Calculated properties

Calculations on P2O2NH7 (P1) with r²SCAN+D4 yield a unit cell volume of 136.8 Å³, a number of atoms in the cell of 12 and a volume per atom of 11.40 Å³.
Calculations on Ba3Fe2O5Te (P4/mmm) with MACE-MPA-0 (machine-learned potential) yield a unit cell volume of 207.6 Å³ and a number of formula units Z of 1.
Calculations on Mn5Fe2S8 (P2) with r²SCAN yield a cell volume V of 319.5 Å³ and a number of formula units Z of 1.
With SevenNet-0 (machine-learned potential), we obtain for Mg2HgSeTe2 (P3m1) a conventional cell volume (Z = 1) of 196.4 Å³.
Calculations on SbAlPAs (P-4m2) with rMS-RPBEl yield a conventional cell volume (8 atoms) of 213.1 Å³.
Calculations on Ti8ZnCd (Cmmm) with PET-MAD-S 1.6 (machine-learned potential) yield a conventional cell volume of 347.2 Å³ and a number of atoms in the cell of 20.
With HISS, we obtain for FrTl2TaO4 (I-42m) a cell volume (16 atoms) of 368.0 Å³.
With r²SCAN, we obtain for BaNiS2 (P4/nmm) a volume of the conventional unit cell of 179.1 Å³ and a number of atoms in the cell of 8.
With r²SCAN, we obtain for Zr2TaSi2 (Immm) a volume of the unit cell (10 atoms) of 179.7 Å³ and a volume per atom of 17.97 Å³.
Calculations on ZnSnAsSb (Cc) with HSE06 yield a conventional cell volume (16 atoms) of 455.3 Å³.
Calculations on Ca2Fe2O5 (Pnma) with r²SCAN+U yield a unit cell volume of 447.8 Å³, a number of formula units Z of 4 and a volume per atom of 12.44 Å³.
Calculations on Ti2NbRu (Fm-3m) with r²SCAN yield a unit cell volume of 250.2 Å³ and a number of formula units Z of 4.